Crystal & Space group & Functional & Result \\
\hline
CoMnLa & Imma, No. 74 & GGA-PBE & volume of the unit cell (12 atoms) 208.2 Å³ \\
GaPd$_{2}$Ca & P6$_{3}$/mmc, No. 194 & r2SCAN meta-GGA & unit cell volume 154.4 Å³; number of formula units Z 2; volume per atom 19.30 Å³ \\
CaPt & F-43m & GGA-PBE & cell volume V 271.4 Å³; number of formula units Z 4 \\
NaKO & Cmce, No. 64 & r2SCAN meta-GGA & cell volume (Z = 8) 467.1 Å³ \\